orthorhombic PdMg$_{4}$Ba (Pmma) by G0W0@r2SCAN => lifetime of electrons at 2 eV by G0W0 4.8 fs, inelastic mean free path of electrons at 2 eV by G0W0 1.7 nm, inelastic mean free path of electrons at 5 eV by G0W0 0.6 nm, lifetime of holes at 2 eV by G0W0 3.4 fs, inelastic mean free path of holes at 2 eV by G0W0 1.6 nm
Sc2Rh3In (P-3m1) by G0W0@r2SCAN => lifetime of electrons at 2 eV by G0W0 10.8 fs, inelastic mean free path of electrons at 2 eV by G0W0 1.9 nm, inelastic mean free path of electrons at 5 eV by G0W0 0.8 nm, lifetime of holes at 2 eV by G0W0 14.0 fs, inelastic mean free path of holes at 2 eV by G0W0 2.6 nm
rhombohedral In$_{3}$Sr$_{4}$Li (R$\bar{3}$m) by G0W0@r2SCAN => lifetime of electrons at 2 eV by G0W0 5.5 fs, inelastic mean free path of electrons at 2 eV by G0W0 2.1 nm, inelastic mean free path of electrons at 5 eV by G0W0 0.7 nm, lifetime of holes at 2 eV by G0W0 1.7 fs, inelastic mean free path of holes at 2 eV by G0W0 0.6 nm
Ca4OsN4 (P-1) by G0W0@r2SCAN => lifetime of electrons at 2 eV by G0W0 3.5 fs, inelastic mean free path of electrons at 2 eV by G0W0 0.6 nm, inelastic mean free path of electrons at 5 eV by G0W0 0.3 nm
orthorhombic PdNiTe (Pnma) by G0W0@r2SCAN => lifetime of electrons at 2 eV by G0W0 7.2 fs, inelastic mean free path of electrons at 2 eV by G0W0 3.8 nm, inelastic mean free path of electrons at 5 eV by G0W0 1.6 nm, lifetime of holes at 2 eV by G0W0 3.8 fs, inelastic mean free path of holes at 2 eV by G0W0 0.39 nm